Calculated properties

We ran r2SCAN on ScHf (P-6m2) and found that its total DOS at the Fermi energy calculated with SOC is 1.18 per eV per atom and its cohesive energy Ec including the spin-orbit interaction is 4.99 eV atom⁻¹.